First-principles data

PET-OMat, harmonic, at constant volume, on a structure that the potential relaxed and DFT didn't gives TaTiTbN₄ (Pnma) a harmonic heat capacity at 298 K by a learned potential of 132.3 J/(mol K).